At the DFT (PBEsol) level, MgPb₂Sn₂S₅ (No. 160) shows a density of states within about 0.2 eV of the Fermi level of 0.024 states/eV per atom.
At the vdW-DF3-opt1 level, MgAu₂ZnGa (No. 156) shows a density of states within about 0.2 eV of the Fermi level of 0.250 states/eV per atom.
According to hybrid DFT (HSE06), WC-type NbN (strained +1.5% in shear between [11̄00] and [0001]) has a density of states within about 0.2 eV of the Fermi level of 0.027 states/eV per atom, an energy relative to the unstrained cell of 1.863 meV/atom and a shear stress of 3.726 GPa.
According to SOGGA, a sheet of ZrSnS2Te2 (Pm) (5 layers) has a density of states within about 0.2 eV of the Fermi level of 0.261 states/eV per atom.
At the WC level, ZrRuRhZn (Pmmm) shows a density of states within about 0.2 eV of the Fermi level of 0.581 states/eV per atom and a mean Fermi velocity of 3.861 10⁵ m/s.
At the DFT (r2SCAN) level, Sc5Pt4Ga (P4/mmm) (remark: doubtful) shows a density of states within about 0.2 eV of the Fermi level of 0.504 states/eV per atom.
According to r2SCAN+rVV10, TiMnTe₄ (No. 164) (under biaxial strain of +1.5% in the (0001) plane) has a density of states within about 0.2 eV of the Fermi level of 0.504 states/eV per atom, a spin polarisation near the Fermi level of 57.32 %, a largest spin moment on one atom of 3.601 μB, an energy relative to the unstrained cell of 2.967 meV/atom and a mean in-plane stress, positive in tension of 1.133 GPa.
At the hybrid DFT (HSE06) level, Nb₃SnGe₅ (No. 5) (in the unit cell of V₃SnGe₅) shows a density of states within about 0.2 eV of the Fermi level of 0.313 states/eV per atom.
According to DFT (LDA), HfTaS₃Te (No. 156) (remark: doubtful) has a density of states within about 0.2 eV of the Fermi level of 0.519 states/eV per atom.
According to DFT (PBEsol), NaLiAgBi (F-43m) has a density of states within about 0.2 eV of the Fermi level of 0.051 states/eV per atom, a shear modulus (Hill average) of 20.66 GPa, a Young's modulus (Hill average) of 53.10 GPa, an elastic constant C11 of 53.64 GPa, an elastic constant C12 of 34.91 GPa and an elastic constant C44 of 34.83 GPa.
According to r2SCAN+D3(BJ), MoSbBi (No. 139) (under biaxial strain of +0.5% in the (001) plane) has a density of states within about 0.2 eV of the Fermi level of 0.513 states/eV per atom, an energy relative to the unstrained cell of 0.335 meV/atom and a mean in-plane stress, positive in tension of 0.530 GPa.
According to vdW-DF-C09, Ta₂Nb₅ (No. 166) has a density of states within about 0.2 eV of the Fermi level of 1.439 states/eV per atom.